First-principles data

Calculations on Ga on Ge's site in GeSi7 (P-43m) (in the growth that favours it most) with r2SCAN with HSE06 band edges yield a defect formation enthalpy with the Fermi energy at midgap of 0.51 eV.
With PBEsol, we obtain for Al2MnO6Ti (R3) (-0.5% biaxial strain in the (0001) plane) (remark: not the ground state) a maximum spin magnetic moment on a single atom of 4.016 μB, an E_strain of 0.691 meV/atom and an average in-plane stress (σ_xx + σ_yy)/2 (tensile > 0) of -2.370 GPa.
Calculations on AlSbTeZn (R3m) with r2SCAN+rVV10 yield a Zn RMS displacement per axis at 298 K of 0.123 Å, an Al RMS displacement per axis at 298 K of 0.107 Å, a Sb RMS displacement per axis at 298 K of 0.101 Å and a Te RMS displacement per axis at 298 K of 0.103 Å.
With r2SCAN+U+rVV10, we obtain for Cl6KMnNa2 (P1) a density-of-states mass of conduction electrons of 7.8 m_e, a CB effective density of states at 300 K of 5.5e+20 cm^-3, a separation between the lowest conduction band and the next one of the same spin of 4.62 eV, an energy of the opposite-spin conduction band minimum above the CBM of 2.70 eV, a m_h* of 15 m_e and a valence-band density-of-states effective mass of 10 m_e.